Computed values

ZnCd5Te6 [P31m] / r2SCAN meta-GGA / cell volume V (12 atoms) 408.8 Å³ / volume per atom 34.06 Å³
BN [F-43m] / LAK / unit cell volume (8 atoms) 47.68 Å³ / volume per atom 5.960 Å³
CsKBrI [P4mm] / PET-OMAD-S (machine-learned potential) / volume of the conventional unit cell 184.7 Å³ / number of formula units Z 1
fluorite-type LaH2 / vdW-DF3-opt2 / conventional cell volume 178.1 Å³ / number of atoms in the cell 12 / volume per atom 14.84 Å³
MgInZr8Cu2 [I4/mmm] / r2SCAN-L / volume of the unit cell 504.8 Å³ / number of atoms in the cell 24
Y5In2As [Cmcm] / r2SCAN meta-GGA / unit cell volume (32 atoms) 885.4 Å³
Sc3GaB [Pm-3m] / DFT (PBEsol) / unit-cell volume 95.45 Å³ / number of atoms in the cell 5
Sn6Te7S2 [P1] / rev-vdW-DF2 / conventional cell volume (15 atoms) 448.6 Å³ / volume per atom 29.90 Å³